Simulation summary

Formula; Symmetry; Case; Method; Remark; Highest zone-center phonon frequency [cm-1]
SrCaAuSb (strontium calcium gold antimonide); F-43m; -; PET-OMAD-S (machine-learned potential); without LO-TO splitting; 154
SrZn2GaSi (strontium zinc gallium silicide); I4mm; uniaxially strained by +0.8% along [100]; PBEsol; without LO-TO splitting; 319
Sc-Ir-Co-In compound ScIrCoIn; F-43m; -; GAM; without LO-TO splitting; 262
Ra2ZnSO6; Fm-3m; -; PET-MAD-S 1.6 (machine-learned potential); without LO-TO splitting; 587
HgZnTe2 (mercury zinc telluride); I-42d; at 4.5 GPa; LDA; without LO-TO splitting; 236
HfWTi2Si4 (hafnium tungsten titanium silicide); Pmm2; -; PBEsol; without LO-TO splitting; 429
Na2InSbI6; R3; -; r2SCAN; without LO-TO splitting; 145
Eu-Ni compound Eu2Ni3; P-3m1; -; PBEsol; without LO-TO splitting; 288
Cd3ZnS4 (cadmium zinc sulfide); P-43m; -; PBEsol; without LO-TO splitting; 298
InGa3NAs3; Amm2; -; SevenNet-0 (machine-learned potential); without LO-TO splitting; 369
Ti2Sn3S10 (titanium tin sulfide); P-3m1; fixed Hf2Sn3S10 cell; r²SCAN+D3(BJ); without LO-TO splitting; 364
Al2SSeTe; Cm; -; PBEsol; "doubtful: two programs disagree under PBEsol; without LO-TO splitting"; 409
Nb2AlC (niobium aluminum carbide); R3m; -; SevenNet-0 (machine-learned potential); without LO-TO splitting; 605
beta-GeSe2; P21/c; -; r²SCAN+D4; without LO-TO splitting; 334
Au2ZnSiSe2S2; C2; -; r2SCAN; without LO-TO splitting; 509
RaAl2Br6; R3; on the lattice of RaGa2Br6; r²SCAN+D3(BJ); without LO-TO splitting; 464
Gd3ScO (gadolinium scandium oxide); Pm-3m; (001) in-plane biaxial strain of +2.4%; r2SCAN; "not the ground state; without LO-TO splitting"; 281
Mg-Hf-Pt-Zn compound MgHfPtZn; F-43m; at 10 GPa; HSE06; without LO-TO splitting; 300
ordered chalcopyrite ZnSnP2; -; -; HSEsol; without LO-TO splitting; 369
TiMo2NbC4 (titanium molybdenum niobium carbide); Pmm2; -; MACE-MPA-0 (machine-learned potential); without LO-TO splitting; 614
defect wurtzite C2HN3; -; -; r2SCAN; without LO-TO splitting; 3307
BiAlF6 (bismuth aluminum fluoride); R-3; at 4 GPa; PBEsol+D3; without LO-TO splitting; 592
Hf-W compound Hf2W3; R-3m; fixed Ti2W3 cell; PET-OMAD-S (machine-learned potential); without LO-TO splitting; 210
C5H6LiN3O3; P21/c; -; r²SCAN+rVV10; without LO-TO splitting; 3755
MgHg2Te3; Imm2; at 4 GPa; HSE06; without LO-TO splitting; 285
Ta-Au compound Ta4Au; Fmmm; (010) in-plane biaxial strain of -3%; PET-OMAD-S (machine-learned potential); without LO-TO splitting; 177
Cs2K2ZnAs2 (cesium potassium zinc arsenide); R-3m; fixed Cs2K2ZnSb2 cell; SevenNet-0 (machine-learned potential); without LO-TO splitting; 288
V-Mo-Cu compound V2MoCu; Fm-3m; -; PET-OMat-S (machine-learned potential); without LO-TO splitting; 252
ZrNiSi2 (zirconium nickel silicide); P4/nmm; -; PBEsol; without LO-TO splitting; 388
Mn-Ni-Ga compound MnNi2Ga; P4/mmm; -; r2SCAN; without LO-TO splitting; 280
Au2CuSn; Fm-3m; at 6 GPa; PET-OMat-S (machine-learned potential); without LO-TO splitting; 134
Ru-Pd compound RuPd5; P-62m; uniaxially strained by +1.5% along [11-20]; PBEsol; without LO-TO splitting; 230